{"formula": "In2Te2S", "sg": "Cc", "case": "temperature: 300", "xc": "Boltzmann equation in r²SCAN+rVV10", "mean lattice thermal conductivity at 300 K by the Boltzmann equation in r2SCAN [W/(m K)]": 2.28, "lattice thermal conductivity in its worst direction at 300 K by the Boltzmann equation in r2SCAN [W/(m K)]": 1.73, "ratio of the best direction's lattice thermal conductivity to the worst's at 300 K by the Boltzmann equation in r2SCAN": 1.68, "mean width of the phonons, as a share of their frequency, in r2SCAN with dispersion forces at 300 K [%]": 1.8, "share of the lattice thermal conductivity that is tunnelling between modes in r2SCAN with dispersion forces at 300 K [%]": 2.26}